{"formula": "LaIr5/ZnTe(110) Schottky contact", "xc": "r²SCAN with HSE06 band edges", "remark": "this method failed its lab check", "n-type barrier height [eV]": 0.88, "p-type barrier height [eV]": 1.08}
{"formula": "R-3m Bi(01-12) on Pa-3 MgTe2(110)", "xc": "r²SCAN+rVV10 with HSE06 band edges", "remark": "this method failed a lab check: a barrier's change between two metals on one substrate", "n-type barrier height [eV]": 1.03, "p-type barrier height [eV]": 0.71}
{"formula": "hexagonal Tm(0001)/cubic CdTe(110) interface", "xc": "r²SCAN+rVV10 with HSE06 band edges", "remark": "this method failed a lab check: a barrier's change between two metals on one substrate; 4f levels left out", "n-type barrier height [eV]": 0.03, "p-type barrier height [eV]": 1.26}
{"formula": "film of Cu3Au(111) on LaAlO3(11−20)", "xc": "r²SCAN+rVV10 with HSE06 band edges", "n-type barrier height [eV]": 1.76}
{"formula": "tetragonal Pd4Se(001)/cubic LaAlO3(100) interface, coincidence cell 2", "xc": "r²SCAN+rVV10 with HSE06 band edges", "remark": "this method failed a lab check: a barrier's change between two metals on one substrate", "n-type barrier height [eV]": 1.83, "p-type barrier height [eV]": 3.03}
{"formula": "interstitial oxygen impurity at the interface between Al(001) and Ge(001)", "case": "1.55×10¹⁴ per cm²", "xc": "HSE", "remark": "an idealized interface; the same calculation in r2SCAN failed its lab check", "electron injection barrier at the contact [eV]": 0.43, "hole barrier height [eV]": 0.32}
{"formula": "P4/mmm MnPt(110) on Ibam Ba2ZnBi2(011)", "xc": "r²SCAN+rVV10 with HSE06 band edges", "remark": "this method failed a lab check: a barrier's change between two metals on one substrate", "n-type barrier height [eV]": 0.0934, "p-type barrier height [eV]": -0.0616}
{"formula": "LaOs2/c-BN(001) Schottky contact", "xc": "r²SCAN with HSE06 band edges", "remark": "this method failed its lab check", "n-type barrier height [eV]": 4.23, "p-type barrier height [eV]": 1.55}
{"formula": "PdCu3/6H-SiC(000-1) Schottky contact", "xc": "r²SCAN with HSE06 band edges", "remark": "this method failed its lab check", "n-type barrier height [eV]": 0.86, "p-type barrier height [eV]": 2.05}
{"formula": "hexagonal La(0001)/cubic AlAs(110) interface", "xc": "r²SCAN+rVV10 with HSE06 band edges", "remark": "this method failed a lab check: a barrier's change between two metals on one substrate", "n-type barrier height [eV]": 0.69, "p-type barrier height [eV]": 1.29}
{"formula": "WIr3 on 3C-SiC(001)", "xc": "r²SCAN with HSE06 band edges", "remark": "this method failed its lab check", "n-type barrier height [eV]": 0.76, "p-type barrier height [eV]": 1.46}
{"formula": "TiC(111)/4H-SiC(0001) interface with interstitial hydrogen", "case": "3.05×10¹⁴ per cm²", "xc": "HSE", "remark": "a nearly equal site gives another shift; the cell has a built-in field; a lone dopant may differ; an idealized interface; the same calculation in r2SCAN failed its lab check on Si and Ge", "electron injection barrier at the contact [eV]": 1.20, "hole barrier height [eV]": 1.94}
{"formula": "TaN/Ga2AsSb(110) Schottky contact", "xc": "r²SCAN with HSE06 band edges", "remark": "this method failed a lab check: a barrier's change between two contacts on one III–V crystal; this method failed a lab check: a barrier's change between two nitrides or other such compounds on Si or Ge", "n-type barrier height [eV]": 0.24, "p-type barrier height [eV]": 0.18}
{"formula": "tetragonal InBi(102)/trirutile Bi2MgO6(101) interface, coincidence cell 2", "xc": "r²SCAN+rVV10 with HSE06 band edges", "remark": "this method failed a lab check: a barrier's change between two metals on one substrate", "n-type barrier height [eV]": -0.898, "p-type barrier height [eV]": 1.97}
{"formula": "Pnma TiSi(001) on Pnnm RuAs2(001)", "xc": "r²SCAN+rVV10 with HSE06 band edges", "remark": "this method failed a lab check: a barrier's change between two metals on one substrate", "n-type barrier height [eV]": 0.43, "p-type barrier height [eV]": 0.57}
{"formula": "YIr/CdS(10-10) Schottky contact", "xc": "r²SCAN with HSE06 band edges", "remark": "this method failed its lab check", "n-type barrier height [eV]": 0.01, "p-type barrier height [eV]": 2.15}
{"formula": "ZrGa/CdSe(0001) Schottky contact", "xc": "r²SCAN with HSE06 band edges", "remark": "this method failed its lab check", "n-type barrier height [eV]": -0.50, "p-type barrier height [eV]": 1.92}
{"formula": "TaN(11-20) (P-62m)/hexagonal BaAgSb(11-20) interface", "xc": "r²SCAN+rVV10 with HSE06 band edges", "remark": "this method failed a lab check: a barrier's change between two metals on one substrate", "n-type barrier height [eV]": 0.519}
{"formula": "Fm-3m TiN(100) on I-43m Li3NbO4(100)", "xc": "r²SCAN+rVV10 with HSE06 band edges", "remark": "this method failed a lab check: a barrier's change between two metals on one substrate", "n-type barrier height [eV]": 0.744, "p-type barrier height [eV]": 4.74}
{"formula": "C2/m Ta2Te3(20-1) on Pnma SrCO3(101)", "xc": "r²SCAN+rVV10 with HSE06 band edges", "remark": "this method failed a lab check: a barrier's change between two metals on one substrate", "n-type barrier height [eV]": 4.22, "p-type barrier height [eV]": 2.18}
{"formula": "CaSi2/H-terminated diamond(110) Schottky contact", "xc": "r²SCAN with HSE06 band edges", "remark": "this method failed its lab check", "n-type barrier height [eV]": 4.32, "p-type barrier height [eV]": 0.98}
{"formula": "cubic LaSe(100)/cubic LaP(100) interface", "xc": "r²SCAN+rVV10 with HSE06 band edges", "remark": "this method failed a lab check: a barrier's change between two metals on one substrate", "n-type barrier height [eV]": -0.396, "p-type barrier height [eV]": 0.470}
{"formula": "Mg2La on β-Ga2O3(100)", "xc": "r²SCAN with HSE06 band edges", "remark": "this method failed its lab check", "n-type barrier height [eV]": 0.20, "p-type barrier height [eV]": 3.99}
{"formula": "cubic YH2(111)/fluorite CaF2(111) interface", "xc": "r²SCAN+rVV10 with HSE06 band edges", "remark": "this method failed a lab check: a barrier's change between two metals on one substrate", "n-type barrier height [eV]": 1.68, "p-type barrier height [eV]": 7.82}
{"formula": "amorphous Al0.8Zn0.2O1.4 on a GaN substrate", "xc": "r²SCAN with hybrid band edges", "remark": "a learned potential made the glass; this method failed a lab check: barrier for electrons", "conduction-edge offset (barrier for electrons) [eV]": 1.956}
{"formula": "rhombohedral Ti2O3(0001)/antifluorite K2S(111) interface", "xc": "r²SCAN+rVV10 with HSE06 band edges", "remark": "this method failed a lab check: a barrier's change between two metals on one substrate", "n-type barrier height [eV]": -0.11, "p-type barrier height [eV]": 3.47}
{"formula": "Mo3Os/3C-SiC(001) Schottky contact", "xc": "r²SCAN with HSE06 band edges", "remark": "this method failed its lab check", "n-type barrier height [eV]": 0.52, "p-type barrier height [eV]": 1.71}
{"formula": "film of Au(111) on Nb2O5(110)", "xc": "r²SCAN+rVV10 with HSE06 band edges", "n-type barrier height [eV]": 1.87}
{"formula": "MoSi2(110)/Si(111) contact with N dopant atoms on interfacial Si sites", "case": "1.95×10¹⁴ per cm²", "xc": "r²SCAN", "remark": "another sort of site lies lower; an idealized interface; this method failed its lab check", "electron injection barrier at the contact [eV]": 0.37, "hole barrier height [eV]": 0.41}
{"formula": "1L InSe supported on Td-WTe2", "xc": "r²SCAN+rVV10 with HSE06 band edges", "remark": "this method failed a lab check: a barrier's change between two contacts, against spectra", "n-type barrier height [eV]": 0.579, "p-type barrier height [eV]": 1.83}
{"formula": "orthorhombic Co2Si(100)/orthorhombic Sr3P4(010) interface", "xc": "r²SCAN+rVV10 with HSE06 band edges", "remark": "this method failed a lab check: a barrier's change between two metals on one substrate", "n-type barrier height [eV]": 0.55, "p-type barrier height [eV]": 0.95}
{"formula": "hexagonal Hf(0001)/rhombohedral Al2O3(0001) interface", "xc": "r²SCAN+rVV10 with HSE06 band edges", "remark": "this method failed a lab check: a barrier's change between two metals on one substrate", "n-type barrier height [eV]": 3.77, "p-type barrier height [eV]": 4.43}